Simulation summary

compound, space group, system, theory, result
double half-Heusler Ti₂FeNiSb₂, -, -, r²SCAN, energy above the convex hull 0.0 meV per atom; E_coh 4.54 eV per atom; volumetric mass density 7.42 g/cm³; formation energy with SOC -0.573 eV per atom
β-chromic arsenate(010) surface, -, "half a plane of Cr termination above O, from the bulk band edges", r²SCAN+U, surface ionization potential 6.16 eV
rhombohedral CdGaSbTe, R3m, positive charge carriers (holes), HSE06 + spin-orbit coupling, (S²σ/τ)_max at room temperature subject to abs(S) ≥ 100 μV/K 3.5 ×10¹⁰ W/(m K² s); (S²σ/τ)_max at T = 600 K subject to abs(S) ≥ 100 μV/K 13 ×10¹⁰ W/(m K² s)
triclinic SnSe₇, P1, -, r²SCAN+rVV10, atomic volume 26.7 Å^3/atom
monoclinic VPt₈Ga₂, C2/m, -, r²SCAN, calculated band-gap energy 0.00 eV
tetragonal Ba₂IrO₄, I4/mmm, lattice fixed to that of Sr₂IrO₄, r²SCAN, Debye temperature from elastic constants 366.2 K
InGa2Sc3N6, Amm2, +2% biaxial strain in the (001) plane, r²SCAN, atomic volume 13.1 Å^3/atom
cubic YZr₇, Fm3̄m, -, r²SCAN, rigidity modulus 31.3 GPa; Young's modulus (Y) 83.3 GPa; Poisson's coefficient ν 0.33; volumetric mass density 6.25 g/cm³; inverse volume compressibility 81.0 GPa; A_U 1.2